{"formula": "RbSi₂BO₆", "sg": "Cc", "xc": "the learned potential PET-MAD, at its own relaxed structure and not DFT's", "mean atomic volume of the MLFF-optimized structure [Å3/atom]": 16.03, "formation energy from a machine learning potential at its own optimized geometries [eV per atom]": -2.788, "formation energy with respect to competing phases, with relaxations and energies from the same ML interatomic potential [meV/atom]": 64}
{"formula": "Mo₂Tc₃B₄C", "sg": "P3m1", "xc": "the learned potential PET-MAD, at its own relaxed structure and not DFT's", "mean atomic volume of the MLFF-optimized structure [Å3/atom]": 10.56, "formation energy from a machine learning potential at its own optimized geometries [eV per atom]": -0.300, "formation energy with respect to competing phases, with relaxations and energies from the same ML interatomic potential [meV/atom]": 108}
{"formula": "Zr₃TlN", "sg": "Pm3̄m", "xc": "the learned potential PET-MAD, at its own relaxed structure and not DFT's", "mean atomic volume of the MLFF-optimized structure [Å3/atom]": 18.43, "formation energy from a machine learning potential at its own optimized geometries [eV per atom]": -0.979, "formation energy with respect to competing phases, with relaxations and energies from the same ML interatomic potential [meV/atom]": -50}
{"formula": "CuNiMn₆O₁₂", "sg": "R3̄", "xc": "the learned potential PET-OMATPES, at its own relaxed structure and not DFT's", "mean atomic volume of the MLFF-optimized structure [Å3/atom]": 9.50, "formation energy from a machine learning potential at its own optimized geometries [eV per atom]": -1.790, "formation energy with respect to competing phases, with relaxations and energies from the same ML interatomic potential [meV/atom]": 79}